Calculated properties

r²SCAN predicts that MnGa2F6 (C2/c) has a volume of the conventional unit cell of 535.0 Å³, a number of formula units Z of 4 and a volume per atom of 14.86 Å³. HSE predicts that Al₂BaO₇Sb₂ (R32) has a unit-cell volume (hexagonal axes, 36 atoms) of 623.9 Å³. r²SCAN predicts that As₃Co₄S₄Sb (P1) has a volume of the conventional unit cell of 179.0 Å³, a number of atoms in the cell of 12 and a volume per atom of 14.92 Å³. r²SCAN gives Ag₂Au₇Cd (C2/m) a unit-cell volume (20 atoms) of 354.1 Å³. r2SCAN+D3(BJ) gives F₆InPd (C2/m) a unit cell volume (Z = 2) of 217.4 Å³. SCAN+rVV10 predicts that LaY2ZrO (P4/mmm) has a unit cell volume (Z = 1) of 116.9 Å³ and a volume per atom of 23.39 Å³. MACE-MPA-0 (machine-learned potential) gives GdSc₄ (I4/mmm) (remark: not the ground state) a conventional cell volume (10 atoms) of 262.3 Å³. Stillinger-Weber (force field) predicts that zincblende cadmium sulfide (F4̄3m) has a conventional cell volume (Z = 4) of 198.7 Å³.